Simulation summary

KAgNaIrH6 [F-43m] by DD-RSH-CAM -> theoretical band gap 5.41 eV